DFT results

[vdW-DF-cx] LaTiAu2Ga [I-4m2]: unit cell volume (Z = 2) = 210.0 Å³
[r2SCAN] K2FeS2F [P-3m1]: unit cell volume (Z = 2) = 243.0 Å³
[SG4] ThCuAsO [P4/nmm]: unit cell volume = 128.4 Å³, number of atoms in the cell = 8
[r2SCAN] defect chalcopyrite CdAl2Te4: volume of the conventional unit cell (14 atoms) = 462.7 Å³
[r2SCAN] In2Ga3As3Sb2 [R3m]: volume of the conventional unit cell (hexagonal axes) = 826.7 Å³, number of formula units Z = 3
[PET-OMat-S (machine-learned potential)] InGa2PBi2 [P3m1]: cell volume = 187.3 Å³, number of atoms in the cell = 6
[PBE] TaNb [Pm-3m]: unit cell volume = 36.38 Å³, number of formula units Z = 1
[PBEsol] vacancy-ordered double perovskite Rb2SnBr6 [Fm-3m]: unit cell volume (36 atoms) = 1200 Å³, volume per atom = 33.34 Å³
[r2SCAN] SiS2 [Pa-3]: unit cell volume = 187.4 Å³, number of atoms in the cell = 12, volume per atom = 15.62 Å³
[r2SCAN] Li11Co2N7 [P1]: unit-cell volume (Z = 1) = 183.6 Å³
[r2SCAN] B1 HfN: unit-cell volume = 91.81 Å³, number of atoms in the cell = 8
[PBE] CaMg [Pm-3m]: volume of the conventional unit cell = 62.40 Å³, number of atoms in the cell = 2, volume per atom = 31.20 Å³